Calculated properties

When ordered Ge₂.₅Sn₀.₅N₄ (No. 82) is calculated with DFT-PBEsol, the cell volume is 332.1 Å³, the number of atoms in the cell is 28 and the volume per atom is 11.86 Å³.